Calculated properties

Formula; Symmetry; Method; Result
ordered Ba₀.₈Ca₀.₂Zn; P4/mmm; r²SCAN; "electron occupation of the 5p subshell per barium atom 6.0; normalized first moment of the occupied Ba 5p projected density of states about EF -14.09 eV; electron occupation of the 3d subshell per zinc atom 10; normalized first moment of the occupied Zn 3d projected density of states about EF -7.21 eV"
VOF2; Cc; r²SCAN+U; magnetisation μ0M 0.078 T